DFT results

Compound & Symmetry & Theory & Result \\
\hline
LiPbPuBr$_6$ & P-31c & r2SCAN+rVV10 & computed E$_{gap}$ 1.06 eV \\
CaYIr$_4$Ge$_4$ & P4/mmm & r²SCAN & electric field gradient (EFG) V$_{zz}$ at calcium nuclei -1.92 ×10²¹ V/m²; η$_Q$(Ca) 0.00; magnitude of C$_Q$(Ca) 1.90 MHz; highest pure quadrupole resonance frequency of calcium 0.406 MHz; electric field gradient (EFG) V$_{zz}$ at yttrium nuclei -5.12 ×10²¹ V/m²; η$_Q$(Y) 0.00 \\
WRuB & Pnma & r²SCAN & C$_{11}$ 481 GPa; C$_{12}$ 245 GPa; C$_{13}$ 198 GPa; C$_{22}$ 575 GPa; C$_{23}$ 230 GPa; C$_{33}$ 597 GPa \\
BiAlS2 & C2/c & r²SCAN & modulus of rigidity 26.9 GPa; elastic modulus (E) 72.2 GPa; ν 0.34; ρ 5.66 g/cm3; inverse volume compressibility 75.6 GPa; universal elastic anisotropy (A$_U$) 8.2 \\
Nb$_2$GeAs$_3$ & P-4m2 & GGA-PBEsol & density of states within about 0.2 eV of the Fermi energy 0.281 states/eV per atom; Voigt–Reuss–Hill shear modulus 76.85 GPa; Hill-averaged Young's modulus 196.6 GPa; single-crystal elastic constant C11 213.7 GPa; single-crystal elastic constant C12 128.7 GPa; single-crystal elastic constant C13 88.38 GPa \\
Sc$_4$Ni$_2$C$_5$ & Pmm2 & r²SCAN & L* 73; redness (a*) -1; yellowness (b*) 7; C* value in CIELAB color space 7 \\
PaRu$_3$ & Pm-3m & r²SCAN & interband ε$_2$ at 3 eV 14; interband ε$_2$ at 5 eV 14 \\
La$_2$YO$_3$ & P-3m1 & r²SCAN & Δ$_{SC}$ 1.6 meV; relative spread of SC gap values 32 %; superconducting London penetration depth 58 nm; SC coherence length (ξ) 35 nm; renormalized Sommerfeld coefficient γ$_0$(1 + λ$_{ep}$) 13 mJ/(K² mol of formula units); density of states at the Fermi level for both spins 0.48 per eV per atom \\
CaLa$_2$Al$_2$ & Cmmm & r²SCAN & electric field gradient (EFG) V$_{zz}$ at calcium nuclei -3.22 ×10²¹ V/m²; η$_Q$(Ca) 0.03; magnitude of C$_Q$(Ca) 3.18 MHz; highest pure quadrupole resonance frequency of calcium 0.681 MHz; electric field gradient (EFG) V$_{zz}$ at lanthanum nuclei 6.57 ×10²¹ V/m²; η$_Q$(La) 0.12 \\
Li2Mn3I8 & R-3m & r2SCAN+rVV10 & formation energy -0.93 eV atom⁻¹ \\
HfMn$_2$Al$_{10}$ & Cmcm & r²SCAN & magnitude of C$_Q$(Mn) 11.8 MHz; highest pure quadrupole resonance frequency of manganese 3.39 MHz \\
ZnInBr$_3$ & P1 & r2SCAN+rVV10 & n(Zn 3d) per atom summed over filled states 10; centre of gravity of the occupied Zn 3d states with respect to the top of the valence band -6.32 eV; n(In 5s) per atom summed over filled states 2.0; centre of gravity of the occupied In 5s states with respect to the top of the valence band -2.20 eV; n(In 5p) per atom summed over filled states 0.8; n(Br 4p) per atom summed over filled states 5.5 \\